With HSE06, we obtain for Zn3Ge7P6 (P-4m2) a calculated direct band gap of 0.57 eV.
With HSE06, we obtain for MgZn2WN4 (I-42m) a calculated direct band gap of 3.60 eV, a calculated SOC-corrected band gap of 3.53 eV and a calculated direct band gap with SOC of 3.53 eV.